Computed values

Ag2 Cu1 P1 Se4 in I$\bar{4}$, tetragonal was studied in LDA, where its unit cell volume equals 355.2 Å³ and its number of atoms in the cell equals 16.
Within GGA-PBEsol, Al2 Cu1 Ir1 in Cmme, orthorhombic is found to have a unit-cell volume of 211.8 Å³ and a number of atoms in the cell of 16.